DFT results

compound	symmetry	case	functional	remark	m$_e$* [m0]	measured
monoclinic CaP$_2$N$_4$	Cc	-	optB88-vdW	-	0.91	-
monoclinic Rb$_2$Cd$_2$O$_3$ (rubidium cadmium oxide)	P2$_1$/c	-	r2SCAN	-	0.23	-
monoclinic GeO$_2$	C2/m	uniaxial [001] strain of +0.5%	r2SCAN	-	0.53	-
orthorhombic TiSi$_4$C$_5$	Imm2	-	GFN1-xTB (tight binding)	doubtful	4.40	-
BaSrBiI	R3m	-	r2SCAN	-	0.40	-
rhombohedral Al$_4$As$_3$Sb	R3m	uniaxial [0001] strain of +2%	HSEsol	-	0.31	-
tetragonal BiBaSe$_2$F	P4/nmm	uniaxial [110] strain of +1%	r2SCAN	-	0.16	-
orthorhombic C$_4$H$_4$Li$_2$O$_6$	C222$_1$	-	r2SCAN+rVV10	-	2.80	-
orthorhombic TlCuThSe$_3$ (thallium copper thorium selenide)	Cmcm	-	r2SCAN+rVV10	-	1.20	-
BaY2O4	Cmcm	-	HSE12s	-	0.58	-
cubic Kr	Fm$\bar{3}$m	at a pressure of 8 GPa	HISS	-	0.34	Kr (solid, Fm-3m) at ambient pressure: electron mass 0.5 m_e (from Wannier series of methyl iodide impurity, impurity absorption spectra)
tetragonal YbVO$_4$ (ytterbium vanadium oxide)	I4$_1$/amd	-	r2SCAN	-	1.19	-
cubic Ba$_2$NdNbO$_6$ (barium neodymium niobium oxide)	Fm$\bar{3}$m	-	r2SCAN	-	0.70	-
monoclinic intermetallic Cs$_3$KCd$_2$Sn$_2$	Pm	-	r2SCAN	-	0.78	-
Pb2ZrTiO6	Pmm2	+1.5% biaxial strain in the (001) plane, other dimensions held	r2SCAN+rVV10	doubtful	1.17	-
Al2Te2Se	I41md	-	mBEEF	-	0.45	-
K5AuO2Te	P4/mmm	-	r2SCAN+rVV10	-	0.96	-
triclinic C$_{17}$H$_8$F$_3$N$_5$	P$\bar{1}$	-	r2SCAN+rVV10	-	7.30	-
RbIn2TaBr8	P2/m	-	r2SCAN+rVV10	-	1.50	-
CaNpZr2O8	Cmmm	-	r2SCAN	-	21.00	-
Ta2O5	C2/m	-2.25% biaxial strain in the (010) plane, other dimensions held	WC	-	0.68	-
orthorhombic AlKO$_2$	-	+0.8% isotropic strain within the (001) plane	LDA	-	0.43	-
monoclinic C$_{10}$H$_{12}$N$_2$	Cc	-	r2SCAN+rVV10	-	5.50	-
FrSH	I4/m	-	r2SCAN+rVV10	-	0.31	-